DFT results

formula & symmetry & functional & result \\
\hline
Ca3LaP3 & P213 & DFT-r2SCAN & electron density-of-states effective mass 4.7 m₀; effective density of states at the conduction band edge at 300 K 2.6e+20 cm^-3; splitting between the lowest and second-lowest conduction bands 0.00 eV; m$_h$ 0.51 m₀; DOS effective mass m*$_{DOS}$ (holes) 0.99 m₀; effective density of states in the valence band at 300 K 2.5e+19 cm^-3 \\
ErHBr2 & R3m & r2SCAN+rVV10 & electron density-of-states effective mass 4.2 m₀; effective density of states at the conduction band edge at 300 K 2.1e+20 cm^-3; splitting between the lowest and second-lowest conduction bands 0.16 eV; m$_h$ 1.2 m₀; DOS effective mass m*$_{DOS}$ (holes) 1.6 m₀; effective density of states in the valence band at 300 K 5.3e+19 cm^-3 \\
RuMo2Se4 & P-1 & DFT-r2SCAN & electron density-of-states effective mass 2.1 m₀; effective density of states at the conduction band edge at 300 K 7.8e+19 cm^-3; splitting between the lowest and second-lowest conduction bands 0.21 eV; m$_h$ 1.0 m₀; DOS effective mass m*$_{DOS}$ (holes) 1.5 m₀; effective density of states in the valence band at 300 K 4.8e+19 cm^-3 \\
SrMgCr(PO$_4$)$_2$ & P$\bar{1}$, no. 2 & r2SCAN+U & electron density-of-states effective mass 14 m₀; effective density of states at the conduction band edge at 300 K 1.3e+21 cm^-3; gap to the next-higher conduction band in the same spin channel 0.43 eV; m$_h$ 11 m₀; DOS effective mass m*$_{DOS}$ (holes) 12 m₀; effective density of states in the valence band at 300 K 1e+21 cm^-3 \\
potassium vanadium fluoride K$_4$VF$_6$ & R$\bar{3}$c, no. 167 & r2SCAN+U & electron density-of-states effective mass 0.59 m₀; effective density of states at the conduction band edge at 300 K 1.1e+19 cm^-3; gap to the next-higher conduction band in the same spin channel 1.58 eV; DOS effective mass m*$_{DOS}$ (holes) 42 m₀; effective density of states in the valence band at 300 K 6.7e+21 cm^-3; splitting between the top valence band and the next same-spin band 0.00 eV \\
C15H17ClN2O & P-1 & r2SCAN+rVV10 & electron density-of-states effective mass 10 m₀; effective density of states at the conduction band edge at 300 K 8.4e+20 cm^-3; splitting between the lowest and second-lowest conduction bands 0.04 eV; m$_h$ 4.2 m₀; DOS effective mass m*$_{DOS}$ (holes) 5.0 m₀; effective density of states in the valence band at 300 K 2.8e+20 cm^-3 \\
C11H17NO6 & P21 & r2SCAN+rVV10 & electron density-of-states effective mass 19 m₀; effective density of states at the conduction band edge at 300 K 2.1e+21 cm^-3; splitting between the lowest and second-lowest conduction bands 0.00 eV; m$_h$ 40 m₀; DOS effective mass m*$_{DOS}$ (holes) 16 m₀; effective density of states in the valence band at 300 K 1.6e+21 cm^-3 \\
zirconium diselenide & P6$_3$/mmc, no. 194 & r2SCAN+rVV10 & electron density-of-states effective mass 6.4 m₀; effective density of states at the conduction band edge at 300 K 4e+20 cm^-3; splitting between the lowest and second-lowest conduction bands 0.00 eV; m$_h$ 0.42 m₀; DOS effective mass m*$_{DOS}$ (holes) 0.95 m₀; effective density of states in the valence band at 300 K 2.3e+19 cm^-3 \\